Calculated properties

Within r²SCAN+rVV10, Hf2SnSSe5 [P3m1, #156] is found to have a conventional cell volume (Z = 1) of 226.4 Å³.